Simulation summary

| Formula | Space group | System | lab value | Theory | Remark | Result |
|---|---|---|---|---|---|---|
| Pt2Mo-type VNi2 | - | +3% uniaxial strain along [001], other dimensions held | - | r2SCAN meta-GGA | - | softest optical mode frequency at q = 0 (negative if unstable) 184.9 cm^-1 |
| monolayer GaSe on a Hf(10-10) electrode | - | - | - | r²SCAN+rVV10 | the sheet didn't stay whole | unrelaxed interfacial cleavage energy 4.18 J m⁻²; interlayer distance 1.86 angstrom; contact work function 3.98 eV; sheet-induced vacuum level shift 0.968 eV |
| double perovskite Cs2NaScBr6 | - | - | - | HSE06 hybrid DFT | - | volume 35.0 Å³/atom |
| Co3IrGa4 | I4/mmm, no. 139 | - | - | r2SCAN meta-GGA | - | mean Bader atomic volume of cobalt 11.9 Å^3; mean Bader atomic volume of iridium 18.8 Å^3; mean Bader atomic volume of gallium 11.1 Å^3 |
| Sr2CaAsCl3 | P4/mmm | - | - | HSE06 hybrid DFT | - | computed direct band gap 2.39 eV; computed energy gap including spin-orbit interaction 2.33 eV |
| YCu2Ge2 | I4/mmm | - | - | r2SCAN meta-GGA | - | λ 0.27; relative contribution of the three lowest phonon branches to λ 34 %; superconducting critical temperature Tc 0.00 K; anisotropic superconducting transition temperature 0.00 K; electronic specific heat coefficient γ including electron-phonon enhancement 3.5 mJ/(K² mol of formula units); spin-summed density of states at the Fermi energy 0.23 per eV per atom |
| half-Heusler LiGaSi | - | free carriers (electrons) | - | r²SCAN + spin-orbit coupling | The undoped crystal's own electrons and holes change the coefficient by 10 μV/K or more up to 10¹⁹ per cm³ at 600 K and up to 10²⁰ at 900 K, and the second set's often at heavier doping and lower temperature too. Those values, of which some even have their sign reversed, hang on the gap, and on giving electrons and holes the same relaxation time. r2SCAN usually makes a gap too narrow. HSE06 gives these bands a gap of 0.54 eV | (PF/τ)_max (600 K, abs(S) ≥ 100 μV/K) 37 ×10¹⁰ W/(m K² s) |
| HgSnAs2 | I-42d, no. 122 | - | - | r2SCAN meta-GGA | - | compression modulus 55 GPa |
| Pd2Cu | I4/mmm, no. 139 | - | - | DFT (PBEsol) | - | softest optical mode frequency at q = 0 (negative if unstable) 129.3 cm^-1; basal-plane ρe-ph at 300 K 5.819 μΩ cm; phonon-limited resistivity along the c axis at 300 K 6.673 μΩ cm; electron-phonon coupling constant λ 0.200; 300 K electron mean free path 17.14 nm |
| HgIn2S4 | Fd-3m | - | band gap 2.0 eV (spinel, 300 K, direct, optical) | G0W0 with spin-orbit coupling | - | computed E_gap 1.57 eV |
| KLi2AcBi2 | P-3m1 | - | - | r²SCAN+rVV10 | - | magnitude of e²qQ/h at the Bi site 62.5 MHz; Bi NQR frequency ν_NQR (highest line) 10.4 MHz |
| Sr2Au7Bi | P-4m2 | - | - | r2SCAN meta-GGA | - | mean Bader atomic volume of strontium 19.3 Å^3; mean Bader atomic volume of gold 24.9 Å^3; mean Bader atomic volume of bismuth 25.6 Å^3 |
| Y2GaTe | Cmcm, no. 63 | - | - | r²SCAN+rVV10 | - | volume 26.2 Å³/atom |
| Sc2Ga3Al3 | Pmmm | - | - | r2SCAN meta-GGA | - | aluminum 3p occupation number per atom 2.1; aluminum 3p band centre (filled states only, Fermi level at zero) -3.98 eV |
| a-Ga27Ge5Se68 | - | - | - | r²SCAN+rVV10 | a learned potential made the glass | cv (harmonic, 100 K) 0.222 J/g·K; cv (harmonic, 150 K) 0.268 J/g·K; cv (harmonic, 200 K) 0.291 J/g·K; cv (harmonic, 250 K) 0.303 J/g·K; cv (harmonic, 300 K) 0.310 J/g·K; cv (harmonic, 400 K) 0.317 J/g·K |
| Bi2ZnTiO6 | Amm2, no. 38 | - | - | r2SCAN meta-GGA | - | me*[100] 0.43 m_e; electron m* (∥ b) 0.52 m_e; me*[001] 0.58 m_e |
| Sc3Te2Se | P-3m1, no. 164 | -1.5% uniaxial strain along [0001] | - | HSE06 hybrid DFT | - | softest optical mode frequency at q = 0 (negative if unstable) 96.68 cm^-1 |
| KLiMnO2 | C2/m, no. 12 | - | - | r²SCAN+U | - | volume 13.4 Å³/atom |
| RbIrPoO6 | P312, no. 149 | - | - | r²SCAN+rVV10 | - | net magnetic moment μ 0.22 μ_B/atom |
| SrGeVO5 | C2/c, no. 15 | - | - | r²SCAN+U | has imaginary modes | frequency of the most unstable phonon mode -261 cm^-1; ω_max 866 cm^-1 |
| ordered W0.5Mo0.5S0.5Se1.5 | P21/m, no. 11 | free-standing 2D crystal, 1 layer | - | HSE06@PBE | doubtful | surface ionization potential (IP) 5.63 eV |
| La8IrZn2 | C2/m | - | - | r2SCAN meta-GGA | - | CIE L* 84; a* value -1; CIE b* 4; CIELAB chroma C* 4 |
| CdAt2 | I-42d | - | - | HISS | - | computed lowest direct band-gap energy E_dir 2.768 eV; harmonic mean of the directional hole effective masses 0.581 m_e; Hill shear modulus 3.80 GPa; Hill-averaged Young's modulus 9.32 GPa; C11 8.51 GPa; C12 1.79 GPa |
| Mn2PdO6 | C2/m, no. 12 | at 600 K | - | r²SCAN+U+rVV10 | - | cubic anharmonic force as a percentage of the harmonic force at classical thermal displacements 18; percentage contribution of four-phonon processes to the scattering of heat-carrying phonons 7; wave-like tunneling share of κL in percent 1 |